First-principles data

With DFT-r2SCAN, we obtain for Hf on Y's site next to N on O's site in cubic Y2O3 (Ia-3) a binding energy (positive if they attract) (Hf_Y(+1) + N_O(+2) → Hf_Y–N_O(+3)) of -0.37 eV, a binding energy (positive if they attract) (Hf_Y(+1) + N_O(0) → Hf_Y–N_O(+1)) of 0.33 eV, a binding energy (positive if they attract) (Hf_Y(+1) + N_O(-1) → Hf_Y–N_O(0)) of 0.70 eV and a binding energy (positive if they attract) (Hf_Y(0) + N_O(-1) → Hf_Y–N_O(-1)) of 0.45 eV.
Calculations on BaLa2Co (#166) with DFT-r2SCAN yield a nearest neighbours (La–Co) of 2.78 Å and a nearest neighbours (Ba–Ba) of 4.14 Å.
With DFT-PBEsol, we obtain for Zn3Hg3S5Se (#1) an electron effective mass of 0.07 m_e.
With PBEsol+DMFT, we obtain for orthorhombic CV2 (under an applied pressure of 10 GPa) a largest lasting moment of a d shell in the paramagnet of 0.090 μB, a largest instantaneous moment of a d shell of 1.784 μB and a mass enhancement of the quasiparticles of 1.212.
Calculations on Gd2CN2O2 (#164) (+0.75% biaxial strain parallel to (0001)) with MS1 (remark: doubtful) yield an electron effective mass of 5.16 m_e.
Calculations on GdClF2 (Cmcm) with DFT-r2SCAN yield a magnetisation of 1.24 T.
With DFT-r2SCAN, we obtain for the 121Sb Mössbauer resonance in BaNi2SbAs (#107) an isomer shift against InSb (Sb) of 0.86 mm/s, a quadrupole coupling (Sb) of -1.99 mm/s, a field gradient Vzz (Sb) of 4.53 ×10²¹ V/m² and a field gradient's asymmetry (Sb) of 0.00.
With DFT-PBEsol, we obtain for Pb2BiTaO6 (#123) (under an applied pressure of 2 GPa) a calculated band gap of 0.00 eV.